DFT results

## Mo4TaTi in Cmmm
DFT-r2SCAN results
⟨V_Bader⟩(Ti): 10.1 Å³
⟨V_Bader⟩(Ta): 16.4 Å³
⟨V_Bader⟩(Mo): 17.4 Å³